crystal, symmetry, functional, result
Ru3Pt, "Pm-3m, No. 221", GGA-PBEsol, volume of the unit cell (Z = 1) 54.80 Å³
CaWF5, P21/c, r2SCAN+U, volume of the unit cell (Z = 4) 432.9 Å³
rock salt caesium fluoride, "Fm-3m, No. 225", GGA-PBE, volume of the unit cell (8 atoms) 229.0 Å³; volume per atom 28.62 Å³
VInCd2As4, "I-4, No. 82", PET-OMAD-S (machine-learned potential), volume of the unit cell 414.4 Å³; number of formula units Z 2